First-principles data

r²SCAN run on ZnTi5Nb6O26(001) surface [#10] finished: E_ads of NH3 (this calculation's functional) = -0.94 eV